Calculated properties

formula, space group, case, functional, remark, result
MoAl5, R-3c, "substitutional Ga on the Al site (next to 9 Al and 3 Mo), substituted fraction x = 1/40", PET-OMat-S (machine-learned potential), -, ΔE_sub 0.33 eV
PrOBr, P4/nmm, at T = 300 K, r2SCAN+rVV10, -, median MFP of heat-carrying phonons 16 nm; median phonon group velocity (heat-carrying modes) 2.4 km s⁻¹; median heat-carrier lifetime 7.4 ps
ordered CdSe0.8S0.2, P3m1, -, r2SCAN + spin-orbit coupling, -, spin splitting ΔEVB 0.00 meV; spin-orbit-induced spin splitting in the conduction band 0.00 meV; CB spin-splitting coefficient α 0.06 eV Å
"amorphous Se-As (35 at.% As, balance Se)", -, -, r2SCAN with HSE06's shift, a learned potential made the glass, index of refraction (n) for 1550 nm light 2.835
Ir2CoGa, P4/mmm, -, DFT (r2SCAN), -, Bader volume averaged over Ir sites 17.3 Å3; Bader volume averaged over Co sites 9.5 Å3; Bader volume averaged over Ga sites 9.5 Å3
anatase TiO2, -, Mo interstitial, r2SCAN with HSE06 band edges, further charges may be stable, (4+/3+) charge transition level above the VBM 2.72 eV; (4+/3+) charge transition level below the CBM 0.92 eV
Hf3TiO8, I-42m, -, DFT (r2SCAN), -, Fröhlich coupling constant α for electrons 5.55; Fröhlich coupling constant α for holes 3.67; h⁺ polaron binding energy 243 meV; polaron effective mass mp* (holes) 4.3 m₀; averaged LO-phonon energy ELO 63 meV
amorphous tin zinc silicon indium oxide (Sn0.53Zn0.22Si0.15In0.1O1.73), -, -, r2SCAN with HSE06's shift, a learned potential made the glass, index of refraction (n) for 633 nm light 1.962
t-ZrO2(100) covered by TiRe(110), -, -, r2SCAN+rVV10 with HSE06 band edges, this method failed a lab check: a barrier's change between two metals on one substrate, ΦBn 1.26 eV; ΦBp 4.43 eV
NbCrGaC, P-3m1, -, DFT (r2SCAN), "metallic, and in good metals electrons carry most of the heat", "ratio of bulk modulus to shear modulus 1.56; longitudinal wave speed cL 6.43 km s⁻¹; transverse acoustic velocity 3.78 km s⁻¹; vm 4.19 km s⁻¹; Debye temperature 525 K; κL,min 1.4 W m-1 K-1"
Ti2PdAu, P4/mmm, -, DFT (r2SCAN), -, AFM–PM transition temperature TN 155 K; TMF 368 K; magnon energy bandwidth 571 meV
Rh2ZnSi, P4/mmm, -, DFT (r2SCAN), -, Im ε_inter at ħω = 3 eV 12; Im ε_inter at ħω = 5 eV 6.8
FeV4O12, P1, -, hybrid DFT (HSE06), -, theoretical direct band gap 2.74 eV
ordered In1.5Al0.5NP, Cm, -, DFT (PBEsol), -, a-axis lattice constant 13.82 angstrom; unit cell dimension b 3.786 angstrom; length of lattice vector c 6.454 angstrom; ρ_calc 5.114 g/cm³; mean distance to the closest neighbouring atom 2.151 angstrom; angle β between the conventional lattice vectors a and c 117.5 °
Ba3CaIr2O9, C2/c, "(001) surface, ending in BaO3 over Ir", DFT (r2SCAN), -, WF 4.14 eV
ScCuSi, Pnma, -, r2SCAN + spin-orbit coupling, "The undoped crystal's own electrons and holes change the coefficient by 10 μV/K or more up to 10²¹ per cm³ at 300 K, up to 10²¹ at 600 K and up to 10²¹ at 900 K, and the second set's often at heavier doping and lower temperature too. Those values hang on the overlap, and on giving electrons and holes the same relaxation time. r2SCAN can close a real gap. HSE06 gives these bands no gap", intrinsic Seebeck coefficient along the a axis at 300 K 4 μV/K; intrinsic Seebeck coefficient along the a axis at 600 K 11 μV/K; intrinsic Seebeck coefficient along the a axis at 900 K 7 μV/K; intrinsic b-axis thermopower at 300 K 18 μV/K; intrinsic b-axis thermopower at 600 K 17 μV/K; intrinsic b-axis thermopower at 900 K 16 μV/K
ordered In0.5Al0.5Te, I4/mcm, -, r2SCAN + spin-orbit coupling, "The undoped crystal's own electrons and holes change the coefficient by 10 μV/K or more up to 10¹⁹ per cm³ at 300 K, up to 10¹⁹ at 600 K and up to 10²⁰ at 900 K, and the second set's often at heavier doping and lower temperature too. Those values hang on the gap, and on giving electrons and holes the same relaxation time. r2SCAN usually makes a gap too narrow. HSE06 gives these bands a gap of 0.18 eV", ratio of a-axis electrical conductivity to relaxation time at 300 K without doping 0.55 ×10¹⁸ per Ω m s; ratio of a-axis electrical conductivity to relaxation time at 600 K without doping 2.4 ×10¹⁸ per Ω m s; ratio of a-axis electrical conductivity to relaxation time at 900 K without doping 5.0 ×10¹⁸ per Ω m s; relaxation-time-normalized electrical conductivity of the undoped crystal parallel to the c axis at 300 K 0.23 ×10¹⁸ per Ω m s; relaxation-time-normalized electrical conductivity of the undoped crystal parallel to the c axis at 600 K 1.3 ×10¹⁸ per Ω m s; relaxation-time-normalized electrical conductivity of the undoped crystal parallel to the c axis at 900 K 3.3 ×10¹⁸ per Ω m s
GaGeTe, R-3m, -, r2SCAN+rVV10, -, formation energy from the elements -0.28 eV/atom
CuNCO, Cmcm, -, r2SCAN+D4, -, frequency of the lowest Γ-point optical mode (negative values denote imaginary frequencies) -85.56 cm-1; average electronic part of the relative permittivity 4.732; polarization-averaged long-wavelength refractive index 2.175
NbFe2Pt, P4/mmm, -, r2SCAN + spin-orbit coupling, -, spin magnetization 0.61 T
Ca2MnIr4Ga3, P-4m2, -, DFT (r2SCAN), -, D(EF) with spin-orbit interaction 0.37 per eV per atom
Ca2ZnF6, P2_1/c, conduction electrons, HSE06 + spin-orbit coupling, -, "Seebeck coefficient (1e+18 cm⁻³ doping, 600 K) -511 μV/K; Seebeck coefficient (1e+19 cm⁻³ doping, 600 K) -315 μV/K; Seebeck coefficient (1e+20 cm⁻³ doping, 600 K) -136 μV/K"
alpha-AuSe, -, -, HSE06 + spin-orbit coupling, -, intrinsic thermopower at 300 K with a scattering rate proportional to the density of states -16 μV/K; intrinsic thermopower at 600 K with a scattering rate proportional to the density of states -20 μV/K; intrinsic thermopower at 900 K with a scattering rate proportional to the density of states -19 μV/K
AlN, -, pair made of substitutional S on the N site and substitutional Hf on the Al site, hybrid DFT (HSE06), at or just beyond a band edge in HSE06, (0/-) charge transition level above the VBM 5.63 eV; (0/-) charge transition level below the CBM -0.03 eV
Ca8Ir2Pt, Cm, 193Ir Mössbauer parameters, DFT (r2SCAN), -, Ir isomer shift δ (vs. Ir metal) 2.20 mm/s
MnTaO4, P-1, at T = 600 K, r2SCAN+U, -, median MFP of heat-carrying phonons 18 nm; median phonon group velocity (heat-carrying modes) 2.8 km s⁻¹; median heat-carrier lifetime 5.4 ps
R-Nb2O5, C2/m, -, DFT (r2SCAN), -, frequency of the most intense Raman mode 728 cm-1; strongest Raman peak area as % of total spectral area 58; scattering efficiency per unit path length and solid angle of the strongest Raman peak 3400 ×10⁻⁹ per cm per sr; Raman scattering efficiency dS/dΩ summed over all modes 5800 ×10⁻⁹ per cm per sr; mean optical dielectric constant 4.71
Ca2Cr3O8, P-1, -, r2SCAN+U, -, C45 -3.6 GPa; C46 -17.3 GPa; C56 -0.3 GPa
BaPbSnBr6, P4_2nm, -, r2SCAN+rVV10, -, hull distance 92 meV/atom; cohesive energy (E_coh) 3.35 eV/atom; ρ_calc 4.41 g/cm³; E_form (SOC) -1.352 eV/atom
CsPdGaF6, P312, -, DFT (r2SCAN), -, magnitude of the Ga quadrupole coupling constant 2.64 MHz; Ga NQR frequency ν_NQR (highest line) 1.32 MHz; Vzz at the F nucleus -8.25 ×10²¹ V/m²; asymmetry parameter of the electric field gradient at F 0.89
ordered Hf0.75Zr0.25S2, R-3m, -, r2SCAN+rVV10 shifted to the HSE06 gap, -, theoretical absorption threshold measured from the band-gap energy 1.02 eV; threshold energy for direct absorption of 10 per micrometer 2.82 eV; optical absorption coefficient for vertical transitions at a wavelength of 589 nm 0.21 per μm; η_max of an ideal 0.5 μm thick solar cell (direct transitions only) 9.8 %
TlCr3S5, C2/m, -, DFT (r2SCAN), -, effective mass of holes at 15° to the c-axis 0.76 m₀; effective mass of holes at 15° to the bc-plane normal 1.4 m₀; mh* along b 2.7 m₀